When trigonal HfMo$_{3}$Cr$_{2}$N$_{6}$ (P3m1, No. 156) is calculated with DFT (PBEsol), the volume of the unit cell is 113.5 Å³ and the number of atoms in the cell is 12. When antifluorite dipotassium selenide (Fm$\bar{3}$m, No. 225) is calculated with r2SCAN meta-GGA, the volume of the unit cell (Z = 4) is 453.4 Å³. We ran r2SCAN meta-GGA on rhombohedral CaMgAu$_{4}$In$_{2}$ (R$\bar{3}$m, No. 166) and found that its volume of the unit cell (hexagonal axes, 24 atoms) is 486.9 Å³ and its volume per atom is 20.29 Å³. When cubic Cs$_{4}$HgGa$_{12}$Sb$_{6}$P$_{4}$ (I$\bar{4}$3m, No. 217) is calculated with HSE06 hybrid DFT, the volume of the unit cell is 1382 Å³ and the number of formula units Z is 2.